formula & symmetry & case & functional & remark & result \\
\hline
crystalline W$_3$YN$_4$/amorphous ZrO$_2$, with 4.5 O/nm² at the interface & - & - & r²SCAN with HSE06 band edges & a learned potential made the glass; doubtful & hole Schottky barrier 3.701 eV \\
trigonal InSiTe$_3$ & P-31m & - & r2SCAN & - & Fröhlich-model mass m* of valence-band holes 0.43 m_e; electron effective mass in the Fröhlich model 0.28 m_e \\
rhombohedral Cs$_4$SrSn$_3$Te$_9$ & R3 & - & r²SCAN+rVV10 & - & 5p-projected electron count per Cs site in the occupied bands 6.0; centre of gravity of the occupied Cs 5p states with respect to the top of the valence band -8.35 eV; 5s-projected electron count per Sn site in the occupied bands 1.4; centre of gravity of the occupied Sn 5s states with respect to the top of the valence band -7.58 eV; 5p-projected electron count per Sn site in the occupied bands 2.3; 5s-projected electron count per Te site in the occupied bands 1.8 \\
2H-YCuO$_2$ & - & Y-site vacancy & r²SCAN with HSE06 band edges & further charges may be stable & free-to-bound emission linewidth at 300 K (electron capture in charge state -2) 0.48 eV \\